First-principles data

BAlN2 (R-3m) by LDA → average volume per atom 6.6 Å^3/atom